Calculated properties

Within r²SCAN, trigonal BSnTaZr in P3m1 is found to have a density of 9.419 g/cm³, a mean distance to the nearest neighbour of 2.483 Å, a lattice constant a of 3.377 Å, a lattice constant c of 28.68 Å and a mean distance from the B site to its 6 nearest neighbours of 2.312 Å.
Within r²SCAN, Cs2ScAlTe4 in C2 is found to have a density of 4.016 g/cm³, a mean distance to the nearest neighbour of 2.996 Å, a lattice constant a of 8.455 Å, a lattice constant b of 13.62 Å, a lattice constant c of 6.628 Å and a β of the conventional cell of 113.2 °.
Within GGA-PBEsol, cubic platinum diselenide in Pa-3 is found to have a density of 10.13 g/cm³, a mean distance to the nearest neighbour of 2.532 Å, a lattice constant a of 6.140 Å and a mean distance from Pt to its 6 nearest neighbours of 2.532 Å. As measured, PtSe2 (P-3m1) has a density of 9.53 g/cm³.
triclinic GdO4Ru in P-1 was studied in r²SCAN, where its density equals 7.27 g/cm³, its energy above competing phases equals -34 meV/atom and its cohesive energy equals 5.86 eV/atom.